{"formula": "B7N5P2", "sg": "R3m, no. 160", "xc": "SevenNet-0 (machine-learned potential)", "conventional cell volume (hexagonal axes, Z = 3) [Å³]": 316.1}